Calculated properties

According to r2SCAN+rVV10, amorphous B0.55Al0.24Ge0.12Si0.09O1.605 (remark: a learned potential made the glass; the cells have voids) has a specific heat capacity in the harmonic approximation at 100 K of 0.289 J/(g K), a specific heat capacity in the harmonic approximation at 150 K of 0.432 J/(g K), a specific heat capacity in the harmonic approximation at 200 K of 0.557 J/(g K), a specific heat capacity in the harmonic approximation at 250 K of 0.664 J/(g K), a specific heat capacity in the harmonic approximation at 300 K of 0.756 J/(g K) and a specific heat capacity in the harmonic approximation at 400 K of 0.899 J/(g K).